GGA-PBEsol run on tetragonal YTiSi (P4/nmm) finished: resistivity from phonons at 300 K (in the basal plane) = 51.61 μΩ cm, resistivity from phonons at 300 K (along c) = 120.7 μΩ cm, electron-phonon coupling constant λ = 0.376, electrons' mean free path at 300 K = 3.112 nm
r²SCAN run on hexagonal Ti3InC2 (P63/mmc) finished: resistivity from phonons at 300 K (in the basal plane) = 11.08 μΩ cm, resistivity from phonons at 300 K (along c) = 43.22 μΩ cm, electron-phonon coupling constant λ = 0.168, electrons' mean free path at 300 K = 14.04 nm
GGA-PBEsol run on fluorite-type cobalt disilicide (Fm-3m), under biaxial strain of +1% in the (001) plane finished: resistivity from phonons at 300 K (in the basal plane) = 9.297 μΩ cm, resistivity from phonons at 300 K (along c) = 9.691 μΩ cm, electron-phonon coupling constant λ = 0.388, electrons' mean free path at 300 K = 10.48 nm; vs measured: unstrained CoSi2 (Fm-3m): resistivity 15 μΩ cm (single crystal, 298 K, high residual resistivity from defects); unstrained CoSi2 (fluorite, Fm-3m): resistivity 15 μΩ cm (298 K, approximate)
r²SCAN run on tetragonal ZnScZr2 (P4mm) finished: resistivity from phonons at 300 K (in the basal plane) = 108.3 μΩ cm, resistivity from phonons at 300 K (along c) = 232.9 μΩ cm, electron-phonon coupling constant λ = 0.903, electrons' mean free path at 300 K = 1.933 nm
r²SCAN run on tetragonal AgIn2 (P4/mmm) finished: resistivity from phonons at 300 K (in the basal plane) = 10.42 μΩ cm, resistivity from phonons at 300 K (along c) = 11.81 μΩ cm, electron-phonon coupling constant λ = 0.491, electrons' mean free path at 300 K = 11.20 nm
r²SCAN run on hexagonal TiNbAl (P63/mmc) finished: resistivity from phonons at 300 K (in the basal plane) = 32.42 μΩ cm, resistivity from phonons at 300 K (along c) = 20.55 μΩ cm, electron-phonon coupling constant λ = 0.241, electrons' mean free path at 300 K = 8.243 nm
r²SCAN run on tetragonal RhNiSb (P4/nmm) finished: resistivity from phonons at 300 K (in the basal plane) = 11.98 μΩ cm, resistivity from phonons at 300 K (along c) = 15.57 μΩ cm, electron-phonon coupling constant λ = 0.110, electrons' mean free path at 300 K = 24.59 nm
r²SCAN run on hexagonal Ca3AgAl3Sn2 (P-62m) finished: resistivity from phonons at 300 K (in the basal plane) = 33.55 μΩ cm, resistivity from phonons at 300 K (along c) = 31.83 μΩ cm, electron-phonon coupling constant λ = 0.266, electrons' mean free path at 300 K = 12.41 nm